Calculated properties

* amorphous Zr53Si47 oxide: r²SCAN+rVV10 (remark: a learned potential made the glass; this method failed its lab check; its conductivities tend to be low) Allen-Feldman thermal conductivity at 300 K 0.764 W/(m K), thermal diffusivity at 300 K 0.370 mm²/s
* amorphous Si59P27Al14 oxide: r²SCAN+rVV10 (remark: a learned potential made the glass; this method failed its lab check; its conductivities tend to be low) Allen-Feldman thermal conductivity at 300 K 0.854 W/(m K), thermal diffusivity at 300 K 0.492 mm²/s
* amorphous Hf0.72Al0.28O0.74N0.74: r²SCAN+rVV10 (remark: a learned potential made the glass; this method failed its lab check; its conductivities tend to be low) Allen-Feldman thermal conductivity at 300 K 0.754 W/(m K), thermal diffusivity at 300 K 0.312 mm²/s
* amorphous SiO2–GeO2–P2O5 (65.6 mol% SiO2, 31.8 mol% GeO2, 2.6 mol% P2O5): r²SCAN+rVV10 (remark: a learned potential made the glass; the cells have voids; this method failed its lab check; its conductivities tend to be low) Allen-Feldman thermal conductivity at 300 K 0.741 W/(m K), thermal diffusivity at 300 K 0.434 mm²/s